Calculated properties

1. 1L antimonene contacted by Al(100): r2SCAN+rVV10 W_ad (unrelaxed) 0.550 J m⁻², interlayer spacing at the contact 2.648 Å, WF of the contact 4.448 eV